First-principles data

| formula | symmetry | method | remark | formation energy [eV atom⁻¹] | observed |
|---|---|---|---|---|---|
| BaSmCuSe2S | Cmcm | r2SCAN+rVV10 | - | -1.91 | - |
| Ca2Pd3AgGa4 | P-4m2 | TM | doubtful: it includes the strain energy of another functional's geometry | -0.56 | - |
| magnetite (Fe3O4) | Fd-3m | PBE | - | -1.26 | formation enthalpy -1118 kJ/mol (cubic) |
| Nb3MnP4 | P63/mmc | r2SCAN+rVV10 | - | -0.85 | - |
| zirconium nickel silicide (Zr3Ni4Si4) | Immm | PET-OMat-S (machine-learned potential) | - | -0.88 | - |
| sodium lithium cadmium bromide (Na2LiCdBr5) | Cmc21 | r2SCAN+rVV10 | - | -1.50 | - |
| Ba3Pt2 | R-3m | r2SCAN+rVV10 | - | -0.70 | - |
| YCuAu4 intermetallic | R3m | PET-MAD-S 1.6 (machine-learned potential) | - | -0.48 | - |
| Sc3Mg13 intermetallic | Amm2 | r2SCAN | - | -0.01 | - |
| AuSCl3 | C2/c | r2SCAN+rVV10 | - | -0.29 | - |
| lanthanum palladium tin arsenide (LaPd2SnAs) | P4/nmm | r2SCAN | - | -0.93 | - |
| scandium ruthenium germanide (Sc6RuGe2) | P-62m | r2SCAN | - | -0.70 | - |
| CeAuGa3 | I4mm | r2SCAN+rVV10 | - | -0.66 | - |
| Ta2Ti2S6TeSe | Cm | PET-OMAD-S (machine-learned potential) | - | -1.13 | - |
| La2CuSbS5 | Ima2 | r2SCAN | - | -1.54 | - |
| Au2Cd3 intermetallic | P-3m1 | r2SCAN | - | -0.22 | - |
| AuZn intermetallic | Pmma | HSE06 | doubtful | -0.25 | AuZn (Pm-3m): formation enthalpy -46.1 kJ/mol, or -0.239 eV/atom (298 K) |
| rubidium calcium neptunium telluride (Rb2CaNpTe4) | P2/m | r2SCAN+rVV10 | - | -1.42 | - |
| Ba3Sc2Cu2O5S2 | I4/mmm | r2SCAN | - | -2.68 | - |
| GdURu2 intermetallic | P4/mmm | r2SCAN | - | -0.35 | - |
| iridium platinum palladium germanide (IrPtPd2Ge4) | Pm | r2SCAN | - | -0.44 | - |
| BaSr2Ca4 intermetallic | P3m1 | PET-MAD-S 1.6 (machine-learned potential) | - | 0.04 | - |
| Bi(OH)Te·2H2O | Cm | optB86b-vdW | - | -0.88 | - |
| Ag5ICl8 | I-4m2 | r2SCAN+rVV10 | - | -0.51 | - |
| Ag2ScAlSe4 | Pmn21 | r2SCAN+rVV10 | - | -0.90 | - |
| YGaAl intermetallic | C2/m | r2SCAN | - | -0.64 | - |
| aluminum antimonide (AlSb) | - | r2SCANh | - | -0.31 | formation enthalpy -50.2 kJ/mol (zincblende, 300 K) |
| Y4PtS3 | Cmmm | r2SCAN | - | -2.01 | - |
| Sc3B4 | Immm | HSE06 | doubtful: it includes the strain energy of another functional's geometry | -0.72 | - |
| hafnium titanium aluminum nitride (HfTi2AlN) | Cmcm | PBEsol | - | -1.06 | - |
| Ta4Ru2NiAl9 | P4mm | optB86b-vdW | doubtful: it includes the strain energy of another functional's geometry | -0.23 | - |
| manganese ruthenium antimonide (MnRu2Sb) | Fm-3m | PBEsol | - | -0.07 | - |